Simulation summary

HgCd2 (P63/mmc) was studied in r2SCAN+rVV10, where its magnetic moment per atom equals 0.00 μ_B/atom.